Simulation summary

When Zr3SiO8 (space group #215) is calculated with r²SCAN, the unit cell volume is 127.3 Å³ and the number of formula units Z is 1.